First-principles data

- In2NiDy in #63: DFT (r2SCAN) resistivity temperature coefficient α at 300 K 0.35 % per K, specific electrical resistance at 77 K 4.7 μΩ-cm, lowest 8 nm nanowire resistivity among the three axes at 300 K 30 μΩ-cm, current-weighted carrier mean free path ℓ (300 K) 8.9 nm, Drude lifetime τD at T = 300 K 15 fs, electronic thermal conductivity from the Wiedemann–Franz law at 300 K 31 W/(m·K)
- CaC6 in #166: DFT (r2SCAN) resistivity temperature coefficient α at 300 K 0.44 % per K, specific electrical resistance at 77 K 2.3 μΩ-cm, lowest 8 nm nanowire resistivity among the three axes at 300 K 23 μΩ-cm, current-weighted carrier mean free path ℓ (300 K) 7.5 nm, Drude lifetime τD at T = 300 K 7.3 fs, electronic thermal conductivity from the Wiedemann–Franz law at 300 K 41 W/(m·K)